[LDA against the same mixture] HfZr₃ (No. 221), compare: mixture: LDA decomposition energy (compound minus competing-phase mixture) = 69 meV atom⁻¹
[LDA against the same mixture] NaLi₂Ba₃F₉ (No. 194), compare: mixture: LDA decomposition energy (compound minus competing-phase mixture) = 37 meV atom⁻¹
[LDA against the same mixture] MgRh2H6 (I4/mmm), compare: mixture: LDA decomposition energy (compound minus competing-phase mixture) = 88 meV atom⁻¹